1. Mg$_4$TeSe$_2$S (space group No. 115): r²SCAN+rVV10 bulk modulus 49.2 GPa
2. BaCu$_3$Rh$_4$O$_{12}$ (space group No. 204): r2SCAN bulk modulus 227 GPa
3. MgPt$_2$RhO$_6$ (space group No. 65): r2SCAN bulk modulus 210 GPa
4. BaSb$_2$O$_4$ (space group No. 12): r²SCAN+rVV10 bulk modulus 20.2 GPa
5. Y7Ni3 (space group P63mc): r2SCAN bulk modulus 54.9 GPa
6. CuInZrS$_3$ (space group No. 11): r2SCAN bulk modulus 38.2 GPa
7. NdTaO4 (space group P21/c): r2SCAN bulk modulus 150 GPa
8. La5Si2 (space group C2/c): r2SCAN bulk modulus 28.6 GPa
9. LaMgB$_3$O$_7$ (space group No. 67): r2SCAN bulk modulus 196 GPa
10. K$_2$PrZr(PO$_4$)$_3$ (space group No. 198): r2SCAN bulk modulus 60.9 GPa
11. Y2Zr2GaSb (space group I4mm): r2SCAN bulk modulus 69.2 GPa
12. (O$_2$)RhF$_6$ (space group No. 2): r²SCAN+rVV10 bulk modulus 15.0 GPa
13. Sr$_3$Bi$_2$Se$_6$ (space group No. 166): r²SCAN+rVV10 bulk modulus 38.1 GPa
14. Al$_{10}$Ge$_2$O$_{19}$ (space group No. 36): r2SCAN bulk modulus 152 GPa
15. Ba$_2$InAlTe$_5$ (space group No. 36): r²SCAN+rVV10 bulk modulus 31.7 GPa
16. C11H9CeN2O7 (space group P-1): r²SCAN+rVV10 bulk modulus 24.1 GPa